Calculated properties

LiCaGaN2 (P21/c), at 600 K by DFT-r2SCAN => median mean free path Λ of thermal energy carriers 24 nm, median heat-carrier speed 4.3 km s⁻¹, median τ of heat-carrying phonons 5.0 ps
V2O5 (vanadium pentoxide) (C2/m), at 600 K by r2SCAN+rVV10 => median mean free path Λ of thermal energy carriers 6.2 nm, median heat-carrier speed 3.4 km s⁻¹, median τ of heat-carrying phonons 1.9 ps
β-GaO(OH) (Pmn21), at 300 K by DFT-r2SCAN => median mean free path Λ of thermal energy carriers 32 nm, median heat-carrier speed 3.8 km s⁻¹, median τ of heat-carrying phonons 7.2 ps
In8SbAs7 (F-43m), at 300 K by r2SCAN+rVV10 => median mean free path Λ of thermal energy carriers 330 nm, median heat-carrier speed 2.2 km s⁻¹, median τ of heat-carrying phonons 190 ps
CaI2 (calcium iodide) (P-3m1), at 300 K by r2SCAN+rVV10 => median mean free path Λ of thermal energy carriers 18 nm, median heat-carrier speed 1.4 km s⁻¹, median τ of heat-carrying phonons 12 ps
RhAsP (P21/c), at 300 K by DFT-r2SCAN => median mean free path Λ of thermal energy carriers 140 nm, median heat-carrier speed 3.3 km s⁻¹, median τ of heat-carrying phonons 36 ps
Hf2TiS6 (C2/m), at 300 K by r2SCAN+rVV10 => median mean free path Λ of thermal energy carriers 60 nm, median heat-carrier speed 2.6 km s⁻¹, median τ of heat-carrying phonons 26 ps
Ag2CuFeO4 (P2/m), at 300 K by r2SCAN+U => median mean free path Λ of thermal energy carriers 54 nm, median heat-carrier speed 3.6 km s⁻¹, median τ of heat-carrying phonons 21 ps
ScI3 (R-3), at 300 K by r2SCAN+rVV10 => median mean free path Λ of thermal energy carriers 15 nm, median heat-carrier speed 1.3 km s⁻¹, median τ of heat-carrying phonons 11 ps
B1 calcium selenide, at 600 K by r2SCAN+rVV10 => median mean free path Λ of thermal energy carriers 17 nm, median heat-carrier speed 2.7 km s⁻¹, median τ of heat-carrying phonons 6.8 ps
AgCuPSe4 (I-4), at 300 K by r2SCAN+rVV10 => median mean free path Λ of thermal energy carriers 11 nm, median heat-carrier speed 1.5 km s⁻¹, median τ of heat-carrying phonons 7.1 ps
BaSr2Sb2 (P-3m1), at 600 K by r2SCAN+rVV10 => median mean free path Λ of thermal energy carriers 11 nm, median heat-carrier speed 2.0 km s⁻¹, median τ of heat-carrying phonons 4.8 ps
BaHf(BO3)2 (R-3c), at 300 K by DFT-r2SCAN => median mean free path Λ of thermal energy carriers 5.3 nm, median heat-carrier speed 2.1 km s⁻¹, median τ of heat-carrying phonons 2.8 ps
MgGeB2O6 (C2/c), at 300 K by DFT-r2SCAN => median mean free path Λ of thermal energy carriers 84 nm, median heat-carrier speed 5.0 km s⁻¹, median τ of heat-carrying phonons 16 ps
Ba3In2As4 (C2/c), at 600 K by r2SCAN+rVV10 => median mean free path Λ of thermal energy carriers 14 nm, median heat-carrier speed 1.8 km s⁻¹, median τ of heat-carrying phonons 6.9 ps
Be3Mn4Ge3O12S (P-43n), at 600 K by r2SCAN+U => median mean free path Λ of thermal energy carriers 64 nm, median heat-carrier speed 3.1 km s⁻¹, median τ of heat-carrying phonons 15 ps
Y2TeSe2 (Immm), at 300 K by r2SCAN+rVV10 => median mean free path Λ of thermal energy carriers 20 nm, median heat-carrier speed 2.1 km s⁻¹, median τ of heat-carrying phonons 10 ps
Cu3Zn(OH)6Cl2 (R-3m), at 300 K by DFT-r2SCAN => median mean free path Λ of thermal energy carriers 34 nm, median heat-carrier speed 2.9 km s⁻¹
Cu2ZnSiTe2Se2 (C2), at 300 K by DFT-r2SCAN => median mean free path Λ of thermal energy carriers 130 nm, median heat-carrier speed 2.2 km s⁻¹, median τ of heat-carrying phonons 45 ps
CsGdTe4 (P4/nbm), at 300 K by r2SCAN+rVV10 => median mean free path Λ of thermal energy carriers 23 nm, median heat-carrier speed 1.7 km s⁻¹, median τ of heat-carrying phonons 11 ps
La3BS6 (Cmc21), at 300 K by DFT-r2SCAN => median mean free path Λ of thermal energy carriers 58 nm, median heat-carrier speed 2.2 km s⁻¹, median τ of heat-carrying phonons 20 ps
Y2Te3 (Fddd), at 300 K by r2SCAN+rVV10 => median mean free path Λ of thermal energy carriers 73 nm, median heat-carrier speed 1.7 km s⁻¹, median τ of heat-carrying phonons 34 ps
YNbN2 (P63/mmc), at 300 K by DFT-r2SCAN => median mean free path Λ of thermal energy carriers 160 nm, median heat-carrier speed 3.5 km s⁻¹, median τ of heat-carrying phonons 44 ps
Be2Si2AsP3 (C2), at 600 K by DFT-r2SCAN => median mean free path Λ of thermal energy carriers 220 nm, median heat-carrier speed 4.2 km s⁻¹, median τ of heat-carrying phonons 49 ps